Calculated properties

Task: estimate the r2SCAN meta-GGA result for Sr2Ni3IrAs4 (P-4m2, tetragonal).
Answer: DOS at E_F 0.57 per eV per atom

Q: What does r2SCAN meta-GGA give for Cu5AuZn6 (Cmmm, orthorhombic)?
A: The DOS at E_F is 0.24 per eV per atom.